Computed values

Formula; Symmetry; Functional; Volume [Å³ per atom]
Cr4Mo3V2; P-3m1; r2SCAN; 13.6
ZnCs4AsP; R3m; PBEsol; 42.3
Sc2Hf3N4; P-3m1; r2SCAN; 12.8
MgCr2O5; Cmcm; r2SCAN; 12.4